La₆SbAs₃S₂ in C2/m
functional: r2SCAN+rVV10
unsigned quadrupole coupling constant (QCC) of S: 0.905 MHz
highest S NQR frequency: 0.465 MHz

PtAgSn₂ in P-3m1
functional: r2SCAN
total DOS at the Fermi energy calculated with SOC: 0.36 per eV per atom

WFe₂Pt in P4/mmm
functional: r2SCAN
spectral reflectance R(λ) at 450 nm: 58 %
spectral reflectance R(λ) at 550 nm: 58 %
spectral reflectance R(λ) at 633 nm: 62 %
spectral reflectance R(λ) at 650 nm: 63 %

Sc₈GeAs₅ in I-4
functional: r2SCAN
average QTAIM charge of Sc: 1.47 e
average QTAIM charge of Ge: -2.10 e
average QTAIM charge of As: -1.94 e

D022 HfAl₃
functional: r2SCAN
volume per atom: 17.0 Å^3/atom

IrRh₃ in P-6m2
functional: r2SCAN
ρ(300 K): 10.7 micro-ohm cm

UCoSiC in P4/nmm
functional: r2SCAN
intraband plasma frequency: 0.52 eV
root-mean-square Fermi velocity: 1.49 ×10⁵ m/s
ρ0 × λ: 320 ×10⁻¹⁶ Ω m²
ωp,min: 0.37 eV
Drude plasma energy (maximum over directions): 0.59 eV
best-axis ρλ: 285 ×10⁻¹⁶ Ω m²

SrPd₂Ga₄ in Pnma
functional: r2SCAN
D(EF): 0.30 per eV per atom